Computed values

| Compound | Symmetry | System | Functional | Remark | Result |
|---|---|---|---|---|---|
| VRhPt6 intermetallic | P4/mmm | - | DFT-r2SCAN | - | V 3d projected DOS at the Fermi level (states/eV per V atom) 1.68; Rh 4d projected DOS at the Fermi level (states/eV per Rh atom) 1.87; Pt 5d projected DOS at the Fermi level (states/eV per Pt atom) 1.07 |
| Sc4NCl5 | C2/m | - | DFT-r2SCAN | - | unscreened Drude plasma energy 1.65 eV; unscreened plasma energy (minimum over polarisation directions) 0.23 eV; energy of the lowest plasmon mode 2.77 eV; transparency window width above the plasmon energy 0.13 eV; solar absorptance αs (opaque) 60 %; T_lum (film thickness 10 nm) 49 % |
| C16H14BaO8 | C2/c | - | r2SCAN+rVV10 shifted to the HSE06 gap | - | refractive index n (λ → ∞) 1.73; electronic part of the relative permittivity (εel) 2.98; refractive index n (λ = 589 nm) 1.77; Δn (long-wavelength limit) 0.340; 589 nm birefringence 0.383; Abbe's number 21 |
| Cu2CdGeTe2S2 | C2 | Ge monovacancy | r2SCAN with HSE06 band edges | - | N_unpaired (q = +2) 0.00; N_unpaired (q = +1) 1; N_unpaired (q = 0) 0.00; N_unpaired (q = -2) 0.00 |
| Mg4PdPt2Ag intermetallic | R-3m | (01-12)-oriented surface, terminated by 2 Mg, with 2 Pt beneath | DFT-r2SCAN | - | work function Φ 3.33 eV |
| SrAlGeF | P4/nmm | electrons in the conduction band | r2SCAN with spin–orbit coupling | The undoped crystal's own electrons and holes change the coefficient by 10 μV/K or more up to 10²⁰ per cm³ at 300 K, up to 10²⁰ at 600 K and up to 10²⁰ at 900 K, and the second set's often at heavier doping and lower temperature too. Those values, of which some even have their sign reversed, hang on the overlap, and on giving electrons and holes the same relaxation time. r2SCAN can close a real gap. HSE06 gives these bands no gap | thermoelectric power at 300 K and a carrier density of 1e+18 cm⁻³ 42 μV/K; thermoelectric power at 300 K and a carrier density of 1e+19 cm⁻³ 38 μV/K; thermoelectric power at 300 K and a carrier density of 1e+21 cm⁻³ -26 μV/K |
| V2Co2Zn | P4/mbm | - | DFT-r2SCAN | - | average Bader charge of V 1.00 e; average Bader charge of Co -0.95 e; average Bader charge of Zn -0.10 e |
| C7H3Cl2NO | P-1 | - | r2SCAN+rVV10 shifted to the HSE06 gap | - | optical absorption edge at 1 μm⁻¹ (direct transitions only) 4.17 eV; calculated absorption edge offset above Eg 0.13 eV; optical absorption edge at 10 μm⁻¹ (direct transitions only) 4.28 eV; direct optical absorption coefficient α at λ = 589 nm 0.00 per μm; η_max of an ideal 0.5 μm thick solar cell (direct transitions only) 0.0 % |
| ordered Hg0.75Mg0.25S | Amm2 | - | PET-OMAD-S (machine-learned potential) | - | formation energy from the elements -0.49 eV/atom |
| HfCuAu intermetallic | P4/mmm | - | DFT-r2SCAN | - | TCW 89 K |
| C20H13ClO2S | P-1 | - | r2SCAN+rVV10 shifted to the HSE06 gap | - | index of refraction at 589 nm along a principal axis tilted 36° from a 1.73; RI at 589 nm (vibration direction 26° from b) 1.91; refractive index at 589 nm at 42° to the c axis 2.34 |
| monolayer Cu2WS4 stacked on monolayer GaS | - | - | r2SCAN+rVV10 with HSE06 band edges | this method failed a lab check: barrier for holes | valence band discontinuity ΔEv (positive if higher in GaS) -0.498 eV |